At the DFT-HSE06 level, CrIrZn4 (C2/m, #12) (remark: not the ground state) shows a magnetic moment of 0.0 μB per atom.

According to r2SCAN+rVV10, Ce3TiSb5 (P63/mcm) has a Js of 0.14 T and a degree of spin polarisation at the Fermi energy of 43 %.

At the an optimally tuned hybrid with spin-orbit coupling level, Li3BaCaPN4 (P2_1, #4) shows a calculated band-gap energy of 3.6 eV.

According to r2SCAN+rVV10, Rb2SrHgCl6 (P2_1/c, #14) has an E above hull of 42 meV per atom, a cohesive energy of 3.27 eV/atom, a crystallographic density Dx of 3.69 g/cm3 and a formation energy with SOC of -2.039 eV/atom.

At the DFT-r2SCAN level, PdCu3 (R-3m, #166) shows a calculated band-gap energy of 0.0 eV. As measured, PdCu3 (Fm-3m) has a band gap of 0 eV (a metal, no gap).

At the r2SCAN+rVV10 level, Y2SbAs (P63/mmc) shows a ΔHf of -1.6 eV/atom.

At the r2SCAN+rVV10 level, AgSnTe2 (R-3m, #166) shows an incompressibility of 60 GPa.

At the r2SCAN+D3(BJ) level, As on the O site (As_O) in rhombohedral BaBiO3 (R-3, #148) (1 in 18) shows a calculated largest eigenvalue gap in the neighborhood of the Fermi level of 0.375 eV and a calculated highest occupied to lowest unoccupied eigenvalue gap of 0.000 eV.

According to r2SCAN+rVV10, Cs2PaIBr5 (I4mm, #107) has a magnetic moment of 0.0 μB per atom.

According to r2SCAN+rVV10, C2H6N4S (P-1, #2) has a hole effective mass mh* at 22° from [010] of 4.6 m0, a hole mass 12° off [01−1] of 8.4 m0 and a mh* (9° from a*) of 24 m0.

According to DFT-r2SCAN, the Mössbauer signal from 119Sn nuclei in LiHoSn (P6_3mc, #186) has an average isomer shift relative to CaSnO3 or SnO2 of 1.74 mm/s.

According to DFT-r2SCAN, MoP2 (Cmc21) has an avg. Im ε_inter for λ from 800 to 2500 nm of 8.8.

At the r2SCAN+rVV10 level, ordered Hf0.5Zr0.5O2 (P2_1, #4) shows an incompressibility of 220 GPa.

According to TASK, AgIn4 (R-3m, #166) has a density of states within about 0.2 eV of the Fermi energy of 0.404 states/eV per atom.

At the HSE06 + SOC level, GaAs/Ga0.75In0.25P, strained to AlAs0.375P0.625 (001) shows a CBM of the second layer relative to the first layer of 0.202 eV, a VBM of the first layer relative to the second layer of 0.570 eV, a calculated Eg(first layer) of 1.410 eV and a calculated Eg(second layer) of 2.181 eV.

At the DFT-r2SCAN level, Ta6Si2O9N2 (P-3m1, #164) shows a crystallographic density Dx of 10.09 g/cm3 and a cohesive energy of 7.13 eV/atom.

At the r2SCAN+rVV10 level, a (10-1)-oriented Sr2Cu2MgTiS6 surface (P2_1/c, #14) (against: TiO2) shows a surface ionisation potential from a semi-local functional of 4.12 eV and a surface electron affinity (semilocal DFT) of 3.73 eV.

According to r2SCAN+rVV10 with HSE06 band edges, a Ga-site vacancy (V_Ga) in Ga2TeS2 (I4_1md, #109) has an unpaired-spin count for q = +1 of 0.00, an unpaired-spin count for q = -1 of 0.00, an unpaired-spin count for q = -2 of 1 and an unpaired-spin count for q = -3 of 0.00.

According to DFT-r2SCAN, Ti3MoAl (Cmcm) has an avg. Bader charge (Ti) of 0.76 e, an avg. Bader charge (Mo) of -1.57 e and an avg. Bader charge (Al) of -0.72 e.

According to DFT-r2SCAN, TbPtAl (Pnma, #62) has an absorption cross section per unit volume of a small sphere in water from 400 to 700 nm of 20 μm²/μm³ and an absorption cross section per unit volume of a small sphere in water from 700 to 1350 nm of 4.9 μm²/μm³.

According to r2SCAN+rVV10, C15H14BrN2O3V (Pc, #7) has a calculated min. direct gap of 2.60 eV.

According to r2SCAN + SOC, BaAg2GeF8 (P2/m, #10) has a magnitude of the valence-band spin splitting of 0.00 meV, a coefficient α of the SOC-induced valence-band spin splitting of 0.00 eV Å, a spin splitting of the conduction band of 0.00 meV and a conduction band spin splitting parameter αc of 0.00 eV Å.

At the PBE0 level, Ge on Y's site next to Ge on Y's site in cubic Y2O3 (Ia-3) (remark: some electrons of Ge_Y–Ge_Y(-4) may be the host's own; the host may rearrange around Ge_Y–Ge_Y(-4)) shows a metastable (−3/−4) thermodynamic transition level above the valence band edge of 5.60 eV.

According to vdW-DF-C09, SiF4 (C2/c, #15) (remark: doubtful: it includes the strain energy of another functional's geometry) has a ΔHf of -3.0 eV/atom.